Simulation summary

## YInSn2Br8 [No. 10]
r2SCAN+rVV10 results
volume of the conventional unit cell (Z = 1): 420.4 Å³

## ZrNbC2 [P4/mmm]
DFT-LDA results
conventional cell volume (4 atoms): 46.09 Å³
volume per atom: 11.52 Å³